First-principles data

With PBEsol+DMFT, we obtain for CaRu2GeAs (I4mm) an electronic heat capacity coefficient γ of 7.465 mJ/(mol K²).